Simulation summary

Q: What does r²SCAN+rVV10 give for BiAs2Te3I3 (#157)?
A: The crystallographic density D_x is 5.99 g/cm³, the formation energy with respect to competing phases is 11 meV per atom and the cohesive energy is 2.50 eV atom⁻¹.

Task: estimate the DFT-r2SCAN result for Cs3InH6 (cesium indium hydride) (#166).
Answer: crystallographic density D_x 3.77 g/cm³ and cohesive energy 2.02 eV atom⁻¹

Q: What does DFT-r2SCAN give for Sr7Co2O11 (strontium cobalt oxide) (#139)?
A: The crystallographic density D_x is 5.33 g/cm³, the formation energy with respect to competing phases is 41 meV per atom, the cohesive energy is 5.13 eV atom⁻¹ and the Fermi-level density of states is 0.32 per eV per atom.

Q: What does r²SCAN+D4 give for Bi2GeTe4 (#166)?
A: The crystallographic density D_x is 7.24 g/cm³ and the formation energy with respect to competing phases is 27 meV per atom.
Measurements on Bi2GeTe4 (R-3m) find a density of 7.512 g/cm³ (trigonal, calculated from X-ray cell).

Task: estimate the r²SCAN+rVV10 result for Nd3AgSiSe7 (P63).
Answer: crystallographic density D_x 6.28 g/cm³ and formation energy with respect to competing phases -43 meV per atom

Q: What does r²SCAN+rVV10 give for Pd2RhTe2 (palladium rhodium telluride) (#164)?
A: The crystallographic density D_x is 9.58 g/cm³, the cohesive energy is 4.10 eV atom⁻¹ and the Fermi-level density of states is 0.501 per eV per atom.

Task: estimate the r²SCAN+U result for CaMnRh2O6 (calcium manganese rhodium oxide) (#193).
Answer: crystallographic density D_x 5.10 g/cm³ and formation energy with respect to competing phases 72 meV per atom

Task: estimate the r²SCAN+D4 result for ordered Ga0.5Al0.5Te0.5Se0.5 (#69).
Answer: crystallographic density D_x 4.71 g/cm³